1. Mg4VO5 [I4/m]: rMS-RPBEl (remark: not the ground state) net magnetic moment 0.30 μB/atom
2. MnNbF6 [Fm-3m]: HSE06 theoretical least direct gap 2.27 eV
3. rubidium copper trichloride (001) surface [C2/c], top layer Cl, then Cu and, on the other side, top layer Cl, then Rb: r2SCAN mean surface energy 0.23 J/m², empty surface states below conduction bottom 0.14 eV, mean tensile surface stress averaged over directions 0.0 N/m
4. TiSn4S9Se [Cm]: r²SCAN+D3(BJ) mean electron effective mass 0.86 m_e
5. Cs2ReF7 [C2/c]: r2SCAN mean Bader basin volume (Cs) 35.0 Å³, mean Bader basin volume (Re) 9.7 Å³, mean Bader basin volume (F) 15.0 Å³
6. CoGaV3Se8 [R3m], temp. 300 K: r2SCAN frequency below which heat is carried in 100 nm grains (50%) 53 cm-1, frequency below which heat is carried in 100 nm grains (90%) 90 cm-1
7. Ba3SnI2 [C2/m]: r²SCAN+rVV10 energy above hull 0.0 meV/atom, cohesive energy 3.63 eV/atom, density 4.74 g/cm³, formation energy with spin-orbit coupling -1.445 eV/atom
8. YAg4In [F-43m]: r2SCAN mean Bader basin volume (Y) 16.6 Å³, mean Bader basin volume (Ag) 19.6 Å³, mean Bader basin volume (In) 25.0 Å³
9. FrCoVF6 [C2/m]: r²SCAN+U effective density of valence states at 300 K 5.3e+20 per cm³, distance to the next valence band of its spin 0.16 eV, distance to the valence top of the other spin 1.20 eV
10. ordered Ti0.5Hf0.5Cr2 [F-43m]: HSE06 formation energy 0.66 eV/atom
11. CsRb2V3F12 [P-1]: r²SCAN+U field gradient Vzz (Cs) -7.71 ×10²¹ V/m², field gradient's asymmetry (Cs) 0.59, quadrupole coupling size (Cs) 0.640 MHz, highest NQR line (Cs) 0.132 MHz, field gradient Vzz (Rb) -2.63 ×10²¹ V/m², field gradient's asymmetry (Rb) 0.29
12. Pbam PbZrO3(001) on F-43m ScNiSb(100): r²SCAN+rVV10 work of separation 1.84 J/m², shortest distance across 1.86 Å, interface dipole -1.47 eV